DFT results

compound	symmetry	case	method	result
Na3CuAs3	C2/m	-	r2SCAN meta-GGA	dip position in the reflection spectrum 530 nm; dip reflectance 27 %
Ba1 Rh2 Zn3	Cmcm	-	r2SCAN meta-GGA	Rh–Zn nearest-neighbor distance 2.52 angstrom; Ba–Zn nearest-neighbor distance 3.19 angstrom
Ca6 Ga2 Rh1	P-62m	-	r2SCAN meta-GGA	width of the hyperbolic region 0.00 eV; average interband ε₂ between 800 and 2500 nm 37
Se6 Sn2 Te1	C2/m	electrons in the conduction band	HSE06 + spin-orbit coupling	peak τ-scaled power factor σS²/τ at 300 K 9.8 ×10¹⁰ W/(m K² s); peak τ-scaled power factor σS²/τ at 600 K 29 ×10¹⁰ W/(m K² s); peak τ-scaled power factor σS²/τ at 900 K 47 ×10¹⁰ W/(m K² s)